At the r2SCAN meta-GGA level, the Nb-W compound Nb$_{4}$W$_{5}$ (I4/mmm) shows an interband part of Im ε(ω) at a photon energy of 3 eV of 21 and an interband part of Im ε(ω) at a photon energy of 5 eV of 24. According to r2SCAN+rVV10, amorphous Si80N11H9 at 2.334 g/cm³ (remark: a learned potential made the glass) has an elastic modulus (E) of 118 GPa, a mean number of nearest neighbours of 3.87, an avg. bond length of 2.245 Å, an E$_{form}$ of 0.0448 eV atom⁻¹ and a pressure of 0.16 GPa.